| formula | symmetry | case | method | calculated bandgap [eV] |
|---|---|---|---|---|
| tetragonal ZrTaTi2Ge2 | #99 | - | HSE06 hybrid DFT | 0.0 |
| monoclinic PtZn4Ag4 | #8 | - | r2SCAN meta-GGA | 0.0 |
| triclinic Sc2HfZr2Co2 | #1 | under uniaxial strain of +2% in the [100] direction, other dimensions fixed | DFT (PBEsol) | 0.0 |
| monoclinic Au2SnCuIn2 | #5 | - | HSE06 hybrid DFT | 0.0 |
| tetragonal LiCu3Br4 | #121 | - | HSE06 hybrid DFT | 2.8 |
| monoclinic C16H11BrO | #14 | - | DD-PBE0+SOC | 3.7 |
| trigonal SrMoF6 | #149 | - | rSCAN | 0.5 |
| IrTiCu6 | P4/mmm | - | WC | 0.0 |